DFT results

orthorhombic perovskite MgNaF3 was studied in rev-vdW-DF2, where its bulk modulus equals 71 GPa. Experiment gives it a bulk modulus of 75.7 GPa (orthorhombic perovskite, single crystal, 298 K, adiabatic).
Ru2Sr2Si2B (C2/m) was studied in r²SCAN, where its C11 equals 165 GPa, its C12 equals 42.4 GPa, its C13 equals 23.0 GPa, its C22 equals 176 GPa, its C23 equals 37.3 GPa and its C33 equals 91.5 GPa.